[RPBE] HfMoSi (No. 62): adsorption energy of N by RPBE = -2.21 eV